compound  space group  method  σ$_{abs}$/V for a small spherical nanoparticle in water at λ = 400–700 nm [μm²/μm³]  σ$_{abs}$/V for a small spherical nanoparticle in water at λ = 700–1350 nm [μm²/μm³]
tetragonal Sc$_2$CuAl$_9$  P4/mmm, tetragonal  DFT-r2SCAN  9.5  2.9
cubic MoCr$_4$Ga  F$\bar{4}$3m, cubic  DFT-r2SCAN  8.2  2.1
tetragonal Ru2PrSi2  I4/mmm  DFT-r2SCAN  18  8.2
tetragonal Co$_2$NiAl  I$\bar{4}$m2, tetragonal  DFT-r2SCAN  19  7.0
tetragonal Pd$_2$PtGa  P4/mmm, tetragonal  DFT-r2SCAN  12  4.1
orthorhombic Sr$_4$Pd$_3$P  Pmm2, orthorhombic  DFT-r2SCAN  19  9.3
orthorhombic Mg$_2$AgIn  Pmm2, orthorhombic  DFT-r2SCAN  9.1  2.2
BaCuGa6  P4/mmm  DFT-r2SCAN  12  4.6
triclinic C$_{20}$H$_{28}$AuS$_6$  P$\bar{1}$, triclinic  r²SCAN+rVV10  0.71  3.3
monoclinic Y$_3$PtSi$_3$  C2/m, monoclinic  DFT-r2SCAN  14  7.4
cubic CaYPdGa  F$\bar{4}$3m, cubic  DFT-r2SCAN  21  14
LaRh3Sn2  Imma  DFT-r2SCAN  18  4.4
tetragonal Mg$_3$Au$_4$In  P4/mmm, tetragonal  DFT-r2SCAN  7.9  2.2
orthorhombic Sc$_4$RhGe$_8$  Pmm2, orthorhombic  DFT-r2SCAN  14  5.5
orthorhombic ZrRhGe  Pnma, orthorhombic  DFT-r2SCAN  12  4.0
Hf4InC2Bi  P-6m2  DFT-r2SCAN  18  5.4
tetragonal Sr$_2$Ag$_4$Zn$_3$Sn  P$\bar{4}$m2, tetragonal  DFT-r2SCAN  25  3.5
MgGa2Ge2  P-3m1  DFT-r2SCAN  6.8  3.8
trigonal La$_3$Se$_2$S  P$\bar{3}$m1, trigonal  r²SCAN+rVV10  39  15
monoclinic W$_2$Mo$_5$  C2/m, monoclinic  DFT-r2SCAN  9.1  4.9
monoclinic LaSb$_3$  C2/m, monoclinic  r²SCAN+rVV10  12  4.6
orthorhombic Pd$_2$NiSi  Cmcm, orthorhombic  DFT-r2SCAN  20  5.5
V5MoRu2  I4/mmm  DFT-r2SCAN  8.1  3.2
tetragonal Ba$_3$CaB$_{24}$  P4/mmm, tetragonal  DFT-r2SCAN  4.8  0.11
Ca2NiPt2  Immm  DFT-r2SCAN  18  6.4
rhombohedral ScMgAu$_4$Al$_2$  R$\bar{3}$m, rhombohedral  DFT-r2SCAN  18  3.5
orthorhombic Ca$_3$Pt$_4$Si$_4$  Immm, orthorhombic  DFT-r2SCAN  26  6.1
trigonal Zr$_{10}$GaSb$_6$  P$\bar{3}$1m, trigonal  DFT-r2SCAN  16  5.3
monoclinic Sr$_3$Mg$_2$Bi$_4$  C2/m, monoclinic  r²SCAN+rVV10  12  6.5
monoclinic Ca$_3$NiAu  C2/m, monoclinic  DFT-r2SCAN  38  6.4
HfZrAs2Se2  Imm2  DFT-r2SCAN  9.7  5.8
La4Ga2N  I4/mmm  DFT-r2SCAN  20  5.4